{"formula": "C6Ni2O15Rb2", "sg": "R-3c", "xc": "r2SCAN+U", "enthalpy of formation [eV/atom]": -1.56}
{"formula": "HfPtSn", "sg": "F-43m", "xc": "RPBE", "enthalpy of formation [eV/atom]": -0.94}
{"formula": "BaCuInS3", "sg": "Cmcm", "xc": "vdW-DF2", "remark": "doubtful: it includes the strain energy of another functional's geometry", "enthalpy of formation [eV/atom]": -1.07}
{"formula": "Cr4La3O16Y", "sg": "P1", "xc": "r2SCAN+U", "enthalpy of formation [eV/atom]": -2.78}
{"formula": "Ag2GeS3", "sg": "Imm2", "experimental value": "Ag2GeS3 (Cmc21): formation enthalpy = -198 kJ/mol (298 K, EMF)", "xc": "PET-OMAD-S (machine-learned potential)", "enthalpy of formation [eV/atom]": -0.22}
{"formula": "AuBi3Cu2Sr6", "sg": "Immm", "xc": "PBEsol", "enthalpy of formation [eV/atom]": -0.58}
{"formula": "SrAg3F6", "sg": "Cmmm", "xc": "r2SCAN", "enthalpy of formation [eV/atom]": -2.09}
{"formula": "CsRb2LaI6", "sg": "R3", "xc": "r2SCAN+D3(BJ)", "remark": "doubtful: it includes the strain energy of another functional's geometry", "enthalpy of formation [eV/atom]": -1.96}